sodium lithium iodide (NaLi₄I₅) in I4/mmm; r2SCAN+rVV10; volume: 27.9 Å³ per atom
AgHgTeI in R3m; r2SCAN+rVV10; electron DOS effective mass: 0.045 m_0; effective conduction band density of states (300 K): 2.4e+17 per cm³; energy separation between the two lowest conduction bands: 1.99 eV; hole effective mass: 0.49 m_0; hole DOS effective mass: 1.0 m_0; VB effective density of states at room temperature: 2.5e+19 per cm³